Calculated properties

At the PBE+U level, hexagonal K3Eu2AuAs2 (P63/mmc) shows a unit cell volume (16 atoms) of 546.2 Å³.
At the DFT (r2SCAN) level, orthorhombic Hf3CoRh2Bi3 (Imm2) shows a unit cell volume of 376.6 Å³ and a number of formula units Z of 2.
According to PET-OMAD-S (machine-learned potential), hexagonal Ge3Si3N8 (P-6) has a unit cell volume of 159.3 Å³ and a number of formula units Z of 1.
According to DFT (r2SCAN), trigonal Ta2Si3C5 (P3m1) has a unit cell volume (Z = 1) of 118.9 Å³.
According to DFT (r2SCAN), rhombohedral Y2ZnFe3 (R-3m) (remark: doubtful) has a unit cell volume (hexagonal axes, Z = 3) of 312.2 Å³.
According to r2SCAN+rVV10, monoclinic RbAcSiSe4 (P21/m) has a unit cell volume of 429.7 Å³ and a number of formula units Z of 2.
At the r2SCAN+rVV10 level, hexagonal LiTi5O4 (P63/mmc) shows a unit cell volume of 215.8 Å³ and a number of atoms in the cell of 20.
According to DFT (r2SCAN), hexagonal PtPb (P63/mmc) has a unit cell volume of 88.99 Å³ and a number of formula units Z of 2.
At the rVV10 level, trigonal PbZnSe2 (P3m1) shows a unit cell volume (Z = 1) of 122.7 Å³ and a volume per atom of 30.68 Å³.
According to DFT (r2SCAN), hexagonal HfCo6Ge6 (P6/mmm) has a unit cell volume of 166.7 Å³ and a number of formula units Z of 1.
According to DFT (LDA), rhombohedral PtPdSi4 (R-3m) has a unit cell volume (hexagonal axes) of 284.1 Å³, a number of atoms in the cell of 18 and a volume per atom of 15.78 Å³.
According to SevenNet-l3i5 (machine-learned potential), Si3Ge (P-4m2) has a unit cell volume of 84.76 Å³ and a number of atoms in the cell of 4.
According to r2SCANh, ZnMo3Te2Se2 (P-1) has a unit cell volume (16 atoms) of 355.0 Å³.
According to r2SCAN+U, cubic Gd2V2O7 (Fd-3m) has a unit cell volume of 1026 Å³ and a number of atoms in the cell of 88.
At the PET-OMat-S (machine-learned potential) level, ZrTaAlC (P63mc) shows a unit cell volume of 126.9 Å³, a number of formula units Z of 2 and a volume per atom of 15.86 Å³.
At the PBE+D3(BJ) level, Ca2Cl3Br (P3m1) shows a unit cell volume of 171.1 Å³, a number of formula units Z of 1 and a volume per atom of 28.51 Å³.
At the DFT (PBEsol) level, hexagonal BaCuAs (P-6m2) shows a unit cell volume (Z = 1) of 72.36 Å³.
At the r2SCAN+SOC level, ScCuAl2 (C2/m) shows a unit cell volume of 129.0 Å³ and a number of formula units Z of 2.
According to r2SCAN+D3(BJ)+SOC, RuAl7 (Cmmm) has a unit cell volume (16 atoms) of 236.0 Å³ and a volume per atom of 14.75 Å³.
At the DFT (r2SCAN) level, BaY2Mg2C3 (R-3m) shows a unit cell volume (hexagonal axes) of 459.6 Å³ and a number of formula units Z of 3.
According to DFT (r2SCAN), HgCdGa3As3Se2 (Cc) has a unit cell volume (40 atoms) of 1002 Å³ and a volume per atom of 25.06 Å³.
At the DFT (r2SCAN) level, rhombohedral LaYSbS (R3m) shows a unit cell volume (hexagonal axes, 12 atoms) of 332.6 Å³ and a volume per atom of 27.72 Å³.
According to r2SCANh, inverse spinel CuFe2O4 (Imma) has a unit cell volume of 292.6 Å³ and a number of formula units Z of 4.
At the DFT (r2SCAN) level, BaSrCd2O2S2 (P3m1) shows a unit cell volume of 182.0 Å³ and a number of atoms in the cell of 8.
According to hybrid DFT (HSE06), trigonal Ag3RhCo6 (P3m1) (remark: doubtful) has a unit cell volume (Z = 1) of 142.3 Å³.
According to MACE-MPA-0 (machine-learned potential), hexagonal HfRhGa (P-62m) has a unit cell volume of 150.7 Å³, a number of atoms in the cell of 9 and a volume per atom of 16.74 Å³.
At the DFT (PBEsol) level, rhombohedral MgZnGaAl3O8 (R3m) shows a unit cell volume (hexagonal axes) of 408.6 Å³ and a number of formula units Z of 3.
At the DFT (r2SCAN) level, tetragonal ThNi2Ge2 (I4/mmm) shows a unit cell volume of 167.5 Å³ and a number of atoms in the cell of 10.
According to TM, trigonal V2Re (P-3m1) has a unit cell volume (3 atoms) of 40.77 Å³ and a volume per atom of 13.59 Å³.
According to DFT (PBEsol), orthorhombic SbAl2NAs2 (Imm2) has a unit cell volume (Z = 2) of 243.2 Å³.
According to DFT (r2SCAN), hexagonal FeTa4Se8 (P63/mmc) has a unit cell volume of 539.2 Å³ and a number of formula units Z of 2.
At the DFT (r2SCAN) level, tetragonal NbNi2Al3 (P4/mmm) shows a unit cell volume of 79.83 Å³ and a number of atoms in the cell of 6.